Computed values

The (001) facet of BaRu₂Ge₂ (No. 70) (top layer 2 Ru, then BaGe₂) was studied in r²SCAN, where its work function Φ equals 3.84 eV. Within RPBE, the (110) facet of YNi₄Ge (No. 66) (remark: on the Y2NiGe side of (110), nearest to Ni) is found to have a DFT-RPBE N₂ dissociation barrier starting from the gas-phase molecule of 0.32 eV, a ΔE‡(N₂* dissociation, RPBE) of 1.20 eV, a transition-state energy ETS for dissociative adsorption of N₂ with the RPBE functional of 0.32 eV and a DFT-RPBE energy of side-by-side N₂ dissociation products of -0.40 eV. Within r²SCAN, Ba₃Ge₂B₆O₁₆ (No. 2) (for T = 300 K) is found to have a phonon frequency at which cumulative κ_lat reaches 50% of the total of 56 cm⁻¹ and a phonon frequency at which cumulative κ_lat reaches 90% of the total of 240 cm⁻¹. K₅Hg₃F₁₂ (No. 189) was studied in r²SCAN, where its dNN(Hg–F) equals 2.15 Å and its dNN(K–F) equals 2.57 Å.